Calculated properties

r²SCAN predicts that niobium iron antimonide in P6$_3$mc, No. 186 has a cell volume V of 103.7 Å³ and a number of formula units Z of 2.